DFT results

Calculations on PdAuPb8 in C222 with PET-MAD-S 1.6 (machine-learned potential) yield a volume of the conventional unit cell of 576.9 Å³ and a number of atoms in the cell of 20.
With DFT (PBE), we obtain for TiMoN2 in P-3m1 a volume of the conventional unit cell (4 atoms) of 39.60 Å³.
With PET-OMat-S (machine-learned potential), we obtain for Cs4HfTiCl12 in R-3m a volume of the conventional unit cell (hexagonal axes) of 1822 Å³ and a number of formula units Z of 3.
Calculations on antifluorite K2S with WC yield a volume of the conventional unit cell of 395.3 Å³ and a number of formula units Z of 4.
With DFT (PBEsol), we obtain for Y2InGa2N5 in I4mm a volume of the conventional unit cell (Z = 2) of 245.9 Å³ and a volume per atom of 12.29 Å³.
Calculations on α-LiAlO2 in R-3m with PET-MAD-S 1.6+D3(BJ) (machine-learned potential) yield a volume of the conventional unit cell (hexagonal axes) of 93.79 Å³, a number of formula units Z of 3 and a volume per atom of 7.816 Å³.
With DFT (PBE), we obtain for HgMgSeTe in Pmm2 a volume of the conventional unit cell of 128.0 Å³, a number of formula units Z of 1 and a volume per atom of 32.00 Å³.
Calculations on Pt7Cu5 in C2/m with r²SCAN+rVV10 yield a volume of the conventional unit cell of 329.8 Å³ and a number of atoms in the cell of 24.